First-principles data

| Formula | Symmetry | Theory | Result |
|---|---|---|---|
| Pd₅Sn | C2/m | PET-MAD-S 1.6 (machine-learned potential) | conventional cell volume (Z = 2) 188.4 Å³ |
| I-Cu2WS4 | I-42m | DFT-LDA | conventional cell volume 273.0 Å³; number of formula units Z 2 |
| TiGeSi | Fdd2 | PET-OMat-S (machine-learned potential) | conventional cell volume 364.1 Å³; number of formula units Z 8; volume per atom 15.17 Å³ |
| B₂GaO₆Y | R3̄ | r2SCAN meta-GGA | conventional cell volume (hexagonal axes) 303.9 Å³; number of formula units Z 3 |
| Mg₅O₈Sc₂ | I4/mmm | r2SCAN meta-GGA | conventional cell volume (Z = 2) 308.7 Å³ |
| Br₆NaRb₂Tl | Fm3̄m | r2SCAN+rVV10 | conventional cell volume (Z = 4) 1359 Å³ |
| ordered Pt₂CuIn₀.₅Ga₀.₅ | P4/mmm | GGA-PBEsol | conventional cell volume (16 atoms) 231.2 Å³; volume per atom 14.45 Å³ |
| RuPS | P21/c | r2SCAN meta-GGA | conventional cell volume 182.6 Å³; number of formula units Z 4 |
| CaCrMg₃₀O₃₂ | P4/mmm | r2SCAN+U | conventional cell volume 608.0 Å³; number of atoms in the cell 64 |
| Li2InAl | Fm-3m | PET-MAD-S 1.6 (machine-learned potential) | conventional cell volume (16 atoms) 276.0 Å³ |
| Au₃Zn₂ | Immm | HSE12 | conventional cell volume 162.2 Å³; number of formula units Z 2; volume per atom 16.22 Å³ |
| B2 CoAl | Pm-3m | GGA-PBEsol | conventional cell volume (Z = 1) 22.49 Å³ |